{"formula": "Ca2Pt3Al", "sg": "R-3m", "xc": "DFT-r2SCAN", "reflectance (450 nm) [%]": 51, "reflectance (550 nm) [%]": 65, "reflectance (633 nm) [%]": 68, "reflectance (650 nm) [%]": 68}